Computed values

Calculations on Cs3NpF6 in #12 with r²SCAN yield an abs(m_spin) on Np (SOC) of 3.30 Bohr magnetons and a total spin magnetic moment with spin-orbit coupling of 3.88 μB per formula unit.
With r²SCAN, we obtain for V6CrSn in #200 an ε1 at 633 nm of -4.2 and an imaginary dielectric function ε2(633 nm) of 31.
With r²SCAN+U, scaled to measurement, we obtain for baghdadite (Ca3ZrSi2O9) a photoluminescence (PL) emission energy of divalent manganese from r2SCAN with a Hubbard U correction of 2.13 eV.
With r²SCAN, we obtain for GdB4 in P4/mbm an interband ε2 at 3 eV of 7.4 and an interband ε2 at 5 eV of 8.7.
Calculations on Rb3Np3SnSe8 in #10 with r²SCAN+rVV10 yield a volume of 33.0 A^3/atom.
With r²SCAN+U, we obtain for Ni2Mn3O8 in #12 (remark: without LO-TO splitting) a top zone-centre optical mode of 717 cm⁻¹.
With r²SCAN, we obtain for ordered ScPt2Sn0.5Si0.5 in #38 a Vzz at the Sn nucleus of 13.6 ×10²¹ V/m², a Sn quadrupolar asymmetry parameter ηQ of 0.36, a Vzz at the Si nucleus of -1.93 ×10²¹ V/m² and a Si quadrupolar asymmetry parameter ηQ of 0.63.
Calculations on PuGa3 in #221 with PBEsol yield a K0 of 87 GPa.
With r²SCAN, we obtain for perovskite LiNiH3 a K0 of 98 GPa.
With r²SCAN, we obtain for Pd5InS in #123 an a-axis resistivity at room temperature of 46 μΩ-cm and an electrical resistivity along the c axis at room temperature of 33 μΩ-cm.
With r²SCAN, we obtain for Sc2Mg2PtCuZn2 in #115 a plasma frequency ωp of 5.13 eV, an RMS Fermi velocity of 5.71 ×10⁵ m/s, a ρ·λ of 11.4 ×10⁻¹⁶ Ω m², a minimum unscreened plasma frequency of 5.04 eV, a maximum Drude plasma frequency of 5.17 eV and a product of bulk resistivity and mean free path (ρ0λ) along the optimal axis of 11.2 ×10⁻¹⁶ Ω m².
With r²SCAN+rVV10, we obtain for RbCdIn2Cl5 in #140 a Cd–Cl nearest-neighbor distance of 2.48 Å, an In–Cl nearest-neighbor distance of 3.05 Å and a Rb–Cl nearest-neighbor distance of 3.37 Å.
With r²SCAN+D3(BJ)-ATM+SOC, we obtain for LaIrRhAs2 in #129 (remark: doubtful: it includes the strain energy of another functional's geometry) a formation energy from the elements of -1.01 eV per atom.
Calculations on Fe11Si5 in Pm-3m with LDA yield a calculated band gap of 0.00 eV.
Calculations on a neutral Ge vacancy defect (next to 1 Ge, 2 Rh and 2 Ru) in La2Ru3RhGe4 in #115 (30-atom cell) with HSE06 yield an electronic density of states near the Fermi level (within about 0.4 eV) of 0.396 states/eV per atom.
With HSEsol, we obtain for Mg31SnTe24S8 in #35 a calculated electronic band gap Eg with SOC included of 1.23 eV, a crystallographic density Dx of 3.59 g/cc and a signed distance to the hull of all other phases (positive above) of 63 meV per atom.
With r²SCAN, we obtain for Sc2CoPt3Si4 in #115 a Vzz at the Sc nucleus of 1.87 ×10²¹ V/m², a Sc quadrupolar asymmetry parameter ηQ of 0.15, a magnitude of the Sc quadrupole coupling constant of 9.93 MHz, a maximum scandium nuclear quadrupole resonance (NQR) frequency of 2.12 MHz, a Vzz at the Co nucleus of -4.40 ×10²¹ V/m² and a Co quadrupolar asymmetry parameter ηQ of 0.04.
Calculations on Au2CdGeTe4 in #38 with MACE-MPA-0 (machine-learned potential) (remark: without LO-TO splitting) yield a top zone-centre optical mode of 152 cm⁻¹.
Calculations on K2GeAs2 in #72 (at 300 K) with r²SCAN+rVV10 yield a lattice thermal conductivity of 1.5 W/m-K, an isotopically pure κph of 1.5 W/m-K, a κL at 100 nm grain size of 1.2 W/m-K, a thermal diffusivity of the lattice of 1.1 mm²/s, a constant-volume volumetric heat capacity ρc_v of 1.32 MJ/(m³ K) and a heat-capacity-weighted mean anharmonic linewidth relative to frequency (%) of 3.0.
Calculations on BaAuSb3 in #11 with r²SCAN+rVV10 yield a calculated band gap of 0.00 eV.
With r²SCAN+rVV10, we obtain for amorphous As16Se84 (remark: a learned potential made the glass) an ε∞ of 7.69 and a static dielectric constant of 9.56.
Calculations on CaNiCu in #8 with r²SCAN yield a volume of 18.2 A^3/atom.
Calculations on K3SrPu2O9 in Cm with r²SCAN yield an E_hull of 40 meV per atom, an atomisation energy per atom of 4.95 eV per atom, a crystallographic density Dx of 5.70 g/cc and a ΔEf with SOC of -2.594 eV per atom.
With r²SCAN, we obtain for Y4Pt3Si in #25 a volume of 22.3 A^3/atom.
With r²SCAN, we obtain for ordered TiGe0.5Si0.5 in #38 a mean Bader effective charge QB of Ti of 1.25 e, a mean Bader effective charge QB of Ge of -1.35 e and a mean Bader effective charge QB of Si of -1.16 e.
With HSE06, we obtain for C11H13FO4 in C2 a calculated band gap of 5.18 eV.
Calculations on MgAsP in #24 (1 + 1 superlattice) with LDA yield a polycrystalline shear modulus in the Voigt-Reuss-Hill approximation of 19.34 GPa, a Young's modulus E in the Hill approximation of 50.30 GPa, a highest Γ-point phonon frequency of the simulation cell of 387.4 cm⁻¹, a Poisson's ratio (Hill) of 0.300, a polycrystalline longitudinal elastic wave velocity vl of 4.540 km s⁻¹ and an isotropic aggregate VS of 2.425 km s⁻¹.
Calculations on FrPd2Cl8 in #10 with r²SCAN+rVV10 yield a Vzz at the Fr nucleus of -3.91 ×10²¹ V/m² and a Fr quadrupolar asymmetry parameter ηQ of 0.93.
Calculations on Ge2S in Cmcm with optB86b-vdW yield a crystallographic density Dx of 4.21 g/cc, a signed distance to the hull of all other phases (positive above) of 115 meV per atom and a Fermi-level density of states of 0.03 per eV per atom.
Calculations on Hf2RhPt5 in #55 with r²SCAN yield a Hf 5d partial density of states at the Fermi level per eV per Hf atom of 0.082, a Rh 4d partial density of states at the Fermi level per eV per Rh atom of 0.89 and a Pt 5d partial density of states at the Fermi level per eV per Pt atom of 0.45.
Calculations on Lu(SeO3)F in #11 with r²SCAN (remark: elastically unstable) yield a stiffness matrix element C11 of 182 GPa, a stiffness matrix element C12 of 15.0 GPa, a stiffness matrix element C13 of 28.1 GPa, a stiffness matrix element C22 of 195 GPa, a stiffness matrix element C23 of 39.2 GPa and a stiffness matrix element C33 of 159 GPa.
With r²SCAN, we obtain for MgHf2Ga9 in #123 a bare conduction-electron plasma energy Ep of 6.19 eV, a lowest unscreened intraband plasma energy over electric-field directions of 5.84 eV, a first (lowest) plasmon energy of 14.54 eV, a Q_LSP (−ε′/ε″) at 633 nm of 0.45, a solar absorptance αs (opaque) of 26 % and a T_vis of a 10 nm film of 13 %.